{"formula": "monoclinic ordered Mg0.25Zn0.5Hg0.25S0.25Se0.75", "sg": "Pm, No. 6", "xc": "r²SCAN", "CBM effective mass [m_0]": 0.13}
{"formula": "NaMnScTe3", "sg": "Cmcm", "xc": "r2SCAN+rVV10", "CBM effective mass [m_0]": 1.40}
{"formula": "In2S3", "sg": "I41/amd", "xc": "r²SCAN", "CBM effective mass [m_0]": 0.20}
{"formula": "Ba4GeP4", "sg": "P42/nmc", "xc": "r2SCAN+rVV10", "CBM effective mass [m_0]": 0.61}
{"formula": "trigonal Se (elemental selenium)", "sg": "P3221, No. 154", "xc": "r2SCAN+rVV10", "CBM effective mass [m_0]": 0.48}
{"formula": "RbGd2AgS4", "sg": "Cmcm", "xc": "r2SCAN+rVV10", "CBM effective mass [m_0]": 0.98}
{"formula": "orthorhombic potassium magnesium sulfide (K2MgS2)", "sg": "Ibam, No. 72", "xc": "r2SCAN+rVV10", "CBM effective mass [m_0]": 0.34}
{"formula": "triclinic C8H6O4", "sg": "P-1, No. 2", "xc": "r2SCAN+rVV10", "CBM effective mass [m_0]": 3.80}
{"formula": "triclinic C23H27N3O3S", "sg": "P1, No. 1", "xc": "r2SCAN+rVV10", "CBM effective mass [m_0]": 1.30}
{"formula": "monoclinic CH4N2S (thiocarbamide)", "sg": "P21/c, No. 14", "xc": "HISS", "CBM effective mass [m_0]": 1.08}
{"formula": "Cd6HgSe3Te4", "sg": "R3m", "xc": "r²SCAN", "CBM effective mass [m_0]": 0.06}
{"formula": "tetragonal Tl4InSbCl12", "sg": "P4/mmm, No. 123", "xc": "r2SCAN+rVV10", "CBM effective mass [m_0]": 0.79}
{"formula": "rhombohedral C3H12AlN", "sg": "R3m, No. 160", "case": "(11-20) biaxial strain, ε = +2.4%", "xc": "LDA", "CBM effective mass [m_0]": 1.81}
{"formula": "Ag2HfF7", "sg": "C2/c", "xc": "r²SCAN", "CBM effective mass [m_0]": 4.90}
{"formula": "hexagonal SmHS", "sg": "P-6m2, No. 187", "xc": "r²SCAN", "CBM effective mass [m_0]": 0.31}
{"formula": "orthorhombic lanthanum bismuth scandium oxide (LaBiSc2O6)", "sg": "Pmn21, No. 31", "xc": "PBEsol", "remark": "doubtful", "CBM effective mass [m_0]": 1.06}
{"formula": "Mg2SeS", "sg": "Pmc21", "case": "1 + 1 superlattice", "xc": "PBEsol", "CBM effective mass [m_0]": 0.22}
{"formula": "SiAsS", "sg": "P-1", "xc": "r2SCAN+rVV10", "CBM effective mass [m_0]": 0.64}
{"formula": "rhombohedral KLi2Ag2NBr2", "sg": "R-3m, No. 166", "xc": "OFR2", "CBM effective mass [m_0]": 0.27}
{"formula": "orthorhombic PtSiS", "sg": "Pca21, No. 29", "xc": "r²SCAN", "CBM effective mass [m_0]": 0.30}
{"formula": "tetragonal calcium arsenide (CaAs4)", "sg": "P41212, No. 92", "xc": "r2SCAN+rVV10", "CBM effective mass [m_0]": 0.75}
{"formula": "hexagonal strontium nickelate", "xc": "rev-vdW-DF2", "CBM effective mass [m_0]": 1.26}
{"formula": "trigonal YBiO2S", "sg": "P3m1, No. 156", "xc": "r²SCAN", "CBM effective mass [m_0]": 0.64}
{"formula": "monoclinic potassium lutetium aluminum oxide (K2LuAlO4)", "sg": "P2/m, No. 10", "xc": "r²SCAN", "CBM effective mass [m_0]": 0.42}